DFT results

At the rigid-ion Morse (force field) level, orthorhombic ordered Ge0.5Si0.5O2 (No. 47) shows a cell volume per atom of 8.9 Å^3/atom.
According to DFT-r2SCAN, tetragonal Ir2PtTi (No. 123) has a DOS at E_F with SOC of 0.36 per eV per atom and an E_coh (SOC) of 6.47 eV atom⁻¹.
According to DFT-r2SCAN, IrTi4Al5 (P4/mmm) has a DOS near E_F (about ±0.2 eV) of 0.747 states/eV per atom, a Voigt–Reuss–Hill shear modulus of 84.20 GPa, a polycrystalline Young's modulus (Hill) of 209.0 GPa, a single-crystal elastic constant C11 of 254.4 GPa, a single-crystal elastic constant C12 of 62.73 GPa and a single-crystal elastic constant C13 of 100.9 GPa.
According to DFT-r2SCAN, orthorhombic Al5Co6V (No. 65) has an electronic DOS at the Fermi energy of 0.35 per eV per atom.
According to DFT-r2SCAN, orthorhombic F5InSn (No. 71) (biaxial ε_∥ = +1.5%, (001) plane) (remark: without LO-TO splitting) has a maximum zone-center phonon frequency (no LO-TO splitting) of 575 cm^-1.
According to r2SCAN+rVV10, MnNiS2 (P-4m2) has a formation enthalpy of -0.51 eV atom⁻¹.
According to r2SCAN+U, orthorhombic AlFeO5Sr2 (No. 36) has a formation enthalpy of -2.79 eV atom⁻¹.
According to r2SCAN+rVV10, Bi2MgSe4 (R-3m) has a bulk modulus K of 37 GPa.
According to DFT-r2SCAN, BaGe(SO4)2 (R-3m) has a formation enthalpy of -1.85 eV atom⁻¹.
At the DFT-r2SCAN level, MoSi2-type AlAu2(1 0 1) surface (No. 139) (15.6 Å thick film) shows a computed VBM–CBM gap of 0.00 eV. In experiments on bulk AlAu2 (phase not stated), the band gap is 0 eV (metallic, no gap).
At the DFT-r2SCAN level, monoclinic Ca2O6RuTi (No. 14) shows a plasma energy of 2.23 eV, a Fermi-surface rms average of v_F of 2.85 ×10⁵ m/s, a figure of merit ρ_0λ of 29.8 ×10⁻¹⁶ Ω m², a lowest plasma frequency ω_p of 2.09 eV, a largest principal value of ω_p of 2.31 eV and a product of resistivity and electron mean free path along the most favourable axis of 27.4 ×10⁻¹⁶ Ω m².
According to DFT-r2SCAN, orthorhombic Fe2Sc6Sn (No. 71) has a computed VBM–CBM gap of 0.00 eV.
At the r2SCAN+rVV10 level, 121Sb Mössbauer spectroscopy of monoclinic Ba2NiSb2 (No. 12) shows an average isomer shift relative to InSb of 0.90 mm/s.
According to DFT-r2SCAN, tetragonal AsBa4BrTe2 (No. 139) has a single-crystal elastic constant C13 of 11.20 GPa, a single-crystal elastic constant C33 of 53.31 GPa, a single-crystal elastic constant C44 of 11.57 GPa, a Poisson's ratio ν_H in the Hill approximation of 0.257, an isotropic aggregate V_P of 3.285 km/s and a transverse elastic wave velocity in the polycrystal of 1.879 km/s.
At the r2SCAN with HSE06 band edges level, Al on Hf's site in RbLiHfS3 (Cmcm) shows a luminescence band width at 300 K for capture of an electron by the defect with charge 0 of 0.61 eV.
According to DFT-r2SCAN, tetragonal Al2MoO6 (No. 136) has an ion-clamped dielectric constant of 5.24, a phonon contribution to the static permittivity of 19.9, a refractive index n of 2.29, a birefringence magnitude of 0.140, a normal-incidence reflectance below the band gap of 0.154 and an electronic polarisability of 12.1 Å³ per formula unit.
According to r2SCAN+rVV10 with HSE06 band edges, interstitial O in WO(P2O7) (C2/m) has a zero-phonon line for electron capture in charge state +1 of 2.36 eV, a Franck–Condon shift for electron capture at charge +1 of 1.32 eV, an average phonon energy ⟨ħω⟩ for electron trapping at a defect of charge +1 of 87 meV, a lower limit of the Huang-Rhys parameter for electron capture at q = +1 of 15.1 and a luminescence band maximum for radiative capture of an electron by the defect with charge +1 of 1.04 eV.
According to DFT (LDA), rhombohedral As2PbTe4 (No. 166) has a wavenumber of the lowest-lying optical phonon at the Brillouin zone centre (negative if imaginary) of 43.97 cm^-1.
At the DFT-r2SCAN level, rhombohedral BiO3Sc (No. 148) (at 300 kelvin) shows a cubic anharmonic force as a percentage of the harmonic force at classical thermal displacements of 15, a four-phonon percentage of the total scattering rate of heat-carrying phonons of 19 and a percentage of κ_lat carried by phonon coherences of 29.
At the PET-MAD-S 1.6 (machine-learned potential) level, trigonal Cu2HfP2 (No. 164) (at a pressure of 4 GPa) shows a cell volume per atom of 14.8 Å^3/atom.
According to DFT-PBEsol, rhombohedral B2CPu (No. 166) (biaxial ε_∥ = +1.5%, (10-10) plane) has a cell volume per atom of 11.1 Å^3/atom.
At the DFT-r2SCAN level, rhombohedral CSc3(11-20) surface (No. 166) (8.2 Å thick film) shows a workfunction of 3.12 eV.
According to DFT-r2SCAN, Na2ThP2 (P-3m1) (remark: without LO-TO splitting) has a maximum zone-center phonon frequency (no LO-TO splitting) of 268 cm^-1.
According to DFT-PBEsol, a neutral O interstitial in IrAg2CuAl4 (P3m1) (32-atom cell, from the pure elements) has an E_form of -2.14 eV.
At the PET-OMAD-S (machine-learned potential) level, rhombohedral Pb3STe3Zn (No. 160) shows a single-crystal elastic constant C11 of 31.44 GPa, a single-crystal elastic constant C12 of 23.35 GPa, a single-crystal elastic constant C13 of 20.95 GPa, a single-crystal elastic constant C33 of 57.41 GPa and a single-crystal elastic constant C44 of -3.08 GPa.
According to r2SCAN+rVV10, trigonal Br6HfKNa (No. 163) has a shortest Hf–Br distance of 2.61 Å, a shortest Na–Br distance of 2.91 Å and a shortest K–Br distance of 3.22 Å.
At the r2SCAN+D3(BJ) level, cubic CaH2 (No. 225) shows a formation enthalpy of -0.67 eV atom⁻¹. As measured, CaH2 (Pnma) has a formation enthalpy of -44.5 kcal/mol (298 K).
According to DFT-HSE06, orthorhombic Cl4FO2U2 (No. 65) has a computed direct band gap of 1.32 eV.
According to Boltzmann equation in r2SCAN, with Sn's mass set to 72.6, tetragonal rutile O2Sn (temperature: 300, mass of: Sn, mass: 72.6) has an off-diagonal share of the phonon thermal conductivity at 300 K from r2SCAN Boltzmann transport with one atomic species assigned a different mass of 0.41 %, a 4-phonon to total scattering rate ratio τ_4ph⁻¹/τ_tot⁻¹ for heat-carrying modes with one element's mass rescaled (phonon BTE, r2SCAN, 300 K) of 4.1 %, a phonon mean free path at 50% cumulative lattice thermal conductivity at 300 K (BTE, r2SCAN, one element's mass changed) of 71.7 nm, an a-axis lattice thermal conductivity κ_lat at 300 K with mass substitution on one element (r2SCAN, phonon BTE) of 42.38 W/(m K), a r2SCAN lattice thermal conductivity κ_lat in the b direction at 300 K from the Boltzmann transport equation with one element's mass altered of 42.38 W/(m K) and a c-axis lattice thermal conductivity at 300 K from the Boltzmann transport equation in r2SCAN with the atomic mass of one element altered of 65.11 W/(m K).
According to r2SCAN+rVV10, C24H32Br6N4Pb (P-1) has an occupation n_6p per Pb atom of 1.2, an occupied Pb 6p band centre relative to the VBM of -2.35 eV, an occupation n_2p per C atom of 2.8, an occupied C 2p band centre relative to the VBM of -5.20 eV, an occupation n_4p per Br atom of 5.6 and an occupied Br 4p band centre relative to the VBM of -1.43 eV.
According to r2SCAN+U, tetragonal CaLaNiO4 (No. 107) has a mean atoms-in-molecules (AIM) basin volume for Ca of 11.8 Å³, a mean atoms-in-molecules (AIM) basin volume for La of 17.5 Å³, a mean atoms-in-molecules (AIM) basin volume for Ni of 7.1 Å³ and a mean atoms-in-molecules (AIM) basin volume for O of 12.6 Å³.
According to DFT-r2SCAN, tetragonal Ge2Sc3 (No. 127) has a V_zz(Ge) of 9.66 ×10²¹ V/m², an EFG asymmetry parameter η at the Ge site of 0.25, a Ge quadrupolar coupling magnitude of 45.8 MHz and a highest-frequency Ge NQR line of 7.60 MHz.